r²SCAN+U run on FeO6SnSr2 (P4/mmm, tetragonal) finished: states at the Fermi level = 0.067 per eV per atom
r2SCAN run on ScTi4N5 (C2/m) finished: volume = 9.8 Å³/atom
r²SCAN+rVV10 with HSE06 band edges run on La2CuGaSe5 (Cmc21), Ga on Cu's site (remark: further charges may be stable) finished: zero phonon line (hole capture at charge +1) = 0.96 eV, relaxation energy (hole capture at charge +1) = 0.30 eV, mean phonon energy (hole capture at charge +1) = 18 meV, lower bound on the Huang Rhys factor (hole capture at charge +1) = 16.5, classical barrier to nonradiative capture (hole capture at charge +1) = 0.36 eV, emission peak if radiative (hole capture at charge +1) = 0.66 eV
r2SCAN run on FLaMoO4 (P21/c, monoclinic) finished: hole mass (at 21° from the normal to the bc plane) = 3.6 m_e, hole mass (along b) = 4.5 m_e, hole mass (at 8° from [10−1]) = 39 m_e
r2SCAN run on CoInNbRu (F-43m, cubic) finished: colour CIELAB (L*) = 79, colour CIELAB (a*) = -2, colour CIELAB (b*) = -4, colour CIELAB (C*) = 4
r²SCAN+rVV10 run on CdCsNpTe3 (Cmcm, orthorhombic) finished: mean Bader basin volume (Cs) = 39.7 Å³, mean Bader basin volume (Cd) = 22.6 Å³, mean Bader basin volume (Np) = 23.8 Å³, mean Bader basin volume (Te) = 47.8 Å³
HSE06 run on α-Al2O3, W atom occupying an Al lattice site finished: transition level above valence band (-1/-3) = 7.80 eV, transition level below conduction band (-1/-3) = 0.29 eV
r²SCAN+SOC run on double perovskite La2NaO6Ta, hole carriers finished: highest power factor over relaxation time (300 K) = 15 ×10¹⁰ W/(m K² s), highest power factor over relaxation time (600 K) = 16 ×10¹⁰ W/(m K² s), highest power factor over relaxation time (900 K) = 15 ×10¹⁰ W/(m K² s)
r²SCAN+rVV10 run on Pt2Si(101)/CuBS2(110) interface finished: shortest distance across = 2.21 Å, interface dipole = 0.12 eV
r2SCAN run on Au2La3Pd3 (P-62m, hexagonal) finished: absorption of a small sphere in water (400 to 700 nm) = 17 μm²/μm³, absorption of a small sphere in water (700 to 1350 nm) = 8.1 μm²/μm³
r²SCAN+rVV10 run on Fm-3m Ag(110) on Ia-3 Mg3P2(110), fit 2 (remark: this method failed a lab check: work of separation) finished: work of separation = 1.51 J/m²
r²SCAN+rVV10 run on GeI6Pb2 (R-3m, rhombohedral) finished: formation energy = -0.85 eV/atom
HSE06 run on Ag2CsF6Tl (R3, rhombohedral) finished: calculated least direct gap = 2.50 eV, calculated band gap with spin-orbit coupling = 2.45 eV, calculated least direct gap with spin-orbit coupling = 2.46 eV
AM05 run on AsNb2P5Ta2V2 (Cm, monoclinic) (remark: doubtful: it includes the strain energy of another functional's geometry) finished: formation energy = -0.92 eV/atom
TASK run on Br4Cl2InLiNa2 (P1, triclinic) finished: electron effective mass = 1.85 m_e
r²SCAN+SOC run on O2SnZn (C2/m, monoclinic), hole carriers finished: Seebeck coefficient at 600 K (doping 1e+18 per cm³) = 778 μV/K, Seebeck coefficient at 600 K (doping 1e+19 per cm³) = 580 μV/K, Seebeck coefficient at 600 K (doping 1e+20 per cm³) = 382 μV/K, Seebeck coefficient at 600 K (doping 1e+21 per cm³) = 187 μV/K
r2SCAN run on AgPSe (Pnma, orthorhombic) finished: volume = 22.8 Å³/atom
r²SCAN with HSE06 band edges run on BaGa2Si2O8 (C2/c), La on Ba's site (remark: further charges may be stable) finished: unpaired electrons (charge +1) = 0.00, unpaired electrons (charge 0) = 1
HSE06 run on Bi4Cu4S9 (Pnma, orthorhombic), S vacancy defect, on the 4c site with fractional coordinates (0.19, 0.25, 0.25) (remark: further charges may be stable) finished: transition level above valence band (0/-2) = 1.03 eV, transition level below conduction band (0/-2) = 0.51 eV
HSE06 run on C6H11Cd2Cl5N2O3 (P-1, triclinic) finished: calculated least direct gap = 5.57 eV, calculated band gap with spin-orbit coupling = 5.56 eV
mTASK run on PbS3Sn2 (Immm, orthorhombic) finished: calculated band gap = 0.44 eV
r²SCAN+SOC run on AsO8VY2 (I-4m2, tetragonal), conduction electrons finished: Seebeck coefficient at 900 K (doping 1e+18 per cm³) = -753 μV/K, Seebeck coefficient at 900 K (doping 1e+19 per cm³) = -555 μV/K, Seebeck coefficient at 900 K (doping 1e+20 per cm³) = -358 μV/K, Seebeck coefficient at 900 K (doping 1e+21 per cm³) = -170 μV/K
r2SCAN run on NPtTi2 (Cmcm, orthorhombic) finished: mean interband ε2 from 800 to 2500 nm = 37
r2SCAN run on AsGe2NaO6 (C2/c, monoclinic) finished: electron effective mass = 1.10 m_e